{"compound": "La2ZnCoO6", "space_group": "R-3", "method": "r2SCAN+U", "conventional cell volume (hexagonal axes) [Å³]": 348.0, "number of formula units Z": 3}
{"compound": "delta-TiH2", "method": "r2SCAN meta-GGA", "unit cell volume (Z = 4) [Å³]": 85.56}
{"compound": "BeZnPb2As4", "space_group": "C2", "method": "r2SCAN meta-GGA", "cell volume (Z = 2) [Å³]": 399.6}
{"compound": "CaZnGa2Al", "space_group": "F222", "method": "HSE06 hybrid DFT", "conventional cell volume [Å³]": 390.7, "number of formula units Z": 4}
{"compound": "SnAgLi2", "space_group": "F-43m, no. 216", "method": "PET-OMat-S (machine-learned potential)", "cell volume [Å³]": 286.2, "number of formula units Z": 4, "volume per atom [Å³]": 17.89}
{"compound": "Hg3Cd2MgSe6", "space_group": "P3m1, no. 156", "method": "SevenNet-l3i5 (machine-learned potential)", "conventional cell volume (Z = 1) [Å³]": 359.4, "volume per atom [Å³]": 29.95}
{"compound": "ordered LiSrAs0.75P0.25", "space_group": "Pm, no. 6", "method": "BEEF-vdW", "unit cell volume (12 atoms) [Å³]": 277.9, "volume per atom [Å³]": 23.16}
{"compound": "NiCoPtSi6", "space_group": "Imm2, no. 44", "method": "DFT (PBE)", "unit cell volume [Å³]": 253.8, "number of formula units Z": 2}
{"compound": "CuCsSe", "space_group": "P4/nmm, no. 129", "method": "r2SCAN meta-GGA", "unit cell volume (6 atoms) [Å³]": 164.4, "volume per atom [Å³]": 27.40}
{"compound": "tetragonal IrV", "method": "MS2", "conventional cell volume (Z = 1) [Å³]": 27.07, "volume per atom [Å³]": 13.54}
{"compound": "Zn3Pd2Y", "space_group": "P6/mmm, no. 191", "method": "HSE12s+SOC", "unit cell volume (6 atoms) [Å³]": 104.0}
{"compound": "ZrTe4", "space_group": "P21/m, no. 11", "method": "r2SCAN meta-GGA", "unit cell volume (10 atoms) [Å³]": 358.1}